DFT results

CuS2 (space group C2/m); r2SCAN; conventional cell volume (Z = 6): 299.9 Å³
Y2MgIn (space group P4/mmm); r2SCAN; conventional cell volume: 107.5 Å³; number of atoms in the cell: 4